Formula  Space group  Functional  Remark  Result
tetragonal Ag3CuSc2  No. 99  DFT (r2SCAN)  -  volume of the conventional unit cell (6 atoms) 105.9 Å³
monoclinic K2PbSeTe  No. 11  DFT (PBEsol)  -  volume of the conventional unit cell 400.3 Å³; number of formula units Z 2
orthorhombic NiPd2Ti  No. 63  DFT (r2SCAN)  -  volume of the conventional unit cell (Z = 8) 439.7 Å³
hexagonal CN3Ta4  No. 187  DFT (PBEsol)  -  volume of the conventional unit cell 86.21 Å³; number of atoms in the cell 8
Cu2MnN2  R-3m  DFT (r2SCAN)  -  volume of the conventional unit cell (hexagonal axes, Z = 3) 157.8 Å³; volume per atom 10.52 Å³
B3 magnesium oxide  -  DFT (PBE)  -  volume of the conventional unit cell 98.23 Å³; number of atoms in the cell 8
TaWGa6  C2/m  DFT (r2SCAN)  -  volume of the conventional unit cell (16 atoms) 244.8 Å³
monoclinic As4Os3Sb2  No. 4  DFT (r2SCAN)  -  volume of the conventional unit cell 334.6 Å³; number of formula units Z 2; volume per atom 18.59 Å³
Sb2H8IBr  P4mm  HSE06+D3  -  volume of the conventional unit cell 200.0 Å³; number of formula units Z 1; volume per atom 16.66 Å³
rhombohedral Bi3K2Pb  No. 166  vdW-DF-cx  -  volume of the conventional unit cell (hexagonal axes) 642.2 Å³; number of formula units Z 3
hexagonal titanium nitride  No. 194  DFT (r2SCAN)  -  volume of the conventional unit cell 76.88 Å³; number of formula units Z 4; volume per atom 9.610 Å³
tetragonal F3KRb2  No. 139  DFT (PBEsol)  -  volume of the conventional unit cell (Z = 2) 343.4 Å³
tetragonal InN4ScY2  No. 123  PET-MAD-S 1.6 (machine-learned potential)  -  volume of the conventional unit cell 107.5 Å³; number of formula units Z 1
monoclinic CHfN8Si4  No. 6  GFN1-xTB (tight binding)  -  volume of the conventional unit cell (14 atoms) 154.4 Å³
orthorhombic AgCuSc2  No. 63  DFT (r2SCAN)  -  volume of the conventional unit cell 295.9 Å³; number of formula units Z 4
tetragonal Ac2O10Ti3Tl2  No. 139  r2SCAN+rVV10  -  volume of the conventional unit cell (34 atoms) 474.6 Å³
rhombohedral cobalt trifluoride  No. 167  PET-OMat-S (machine-learned potential)  -  volume of the conventional unit cell (hexagonal axes) 299.6 Å³; number of atoms in the cell 24
La2MgRh4Bi3  P-4m2  DFT (r2SCAN)  -  volume of the conventional unit cell 225.4 Å³; number of formula units Z 1
rhombohedral AlGa2O6Sc  No. 146  DFT (PBE)  -  volume of the conventional unit cell (hexagonal axes, 30 atoms) 305.2 Å³
orthorhombic Ga5Ir6Sc  No. 65  DFT (r2SCAN)  -  volume of the conventional unit cell (Z = 2) 341.0 Å³
K2TeCl6  P21/c  r2SCAN+rVV10  -  volume of the conventional unit cell (Z = 2) 511.4 Å³
alpha-diplatinum silicide  -  vdW-DF-cx  -  volume of the conventional unit cell (Z = 2) 93.77 Å³
CuAuAgIn  P42/mmc  DFT (PBEsol)  -  volume of the conventional unit cell 131.9 Å³; number of atoms in the cell 8
Al2Co  P-3m1  SevenNet-l3i5 (machine-learned potential)  -  volume of the conventional unit cell 39.16 Å³; number of atoms in the cell 3
rock-salt AgBr  Fm-3m  DFT-LDA  -  volume of the conventional unit cell (8 atoms) 174.2 Å³
imiterite (Ag2HgS2)  -  hybrid DFT (HSE06)  -  volume of the conventional unit cell 210.6 Å³; number of atoms in the cell 10
monoclinic Ge4SSe3  No. 6  r2SCAN+rVV10  -  volume of the conventional unit cell (8 atoms) 184.4 Å³; volume per atom 23.05 Å³
Tl3SbTe3  R3m  DFT (PBEsol)  -  volume of the conventional unit cell (hexagonal axes) 699.8 Å³; number of formula units Z 3; volume per atom 33.33 Å³
NbWO4  P-421m  SevenNet-l3i5 (machine-learned potential)  doubtful: it relaxed to a cell whose proportions differ from the given one's by over 8%  volume of the conventional unit cell (Z = 2) 151.8 Å³; volume per atom 12.65 Å³
trigonal cesium hexafluorozirconate  No. 164  DFT (r2SCAN)  -  volume of the conventional unit cell (9 atoms) 175.6 Å³
LaSmSiO5  P212121  DFT (r2SCAN)  -  volume of the conventional unit cell 451.5 Å³; number of formula units Z 4; volume per atom 14.11 Å³
tetragonal Ca2CuGe3Zn4  No. 115  hybrid DFT (HSE06)  -  volume of the conventional unit cell (10 atoms) 188.0 Å³